DFT results

| compound | space group | method | result |
|---|---|---|---|
| ordered GaP0.5As0.5 | Pmn2_1 | GFN1-xTB (tight binding) | volume of the conventional unit cell 185.4 Å³; number of atoms in the cell 8 |
| Heusler AlVMn2 | Fm-3m | HSEsol | cell volume 232.5 Å³; number of atoms in the cell 16 |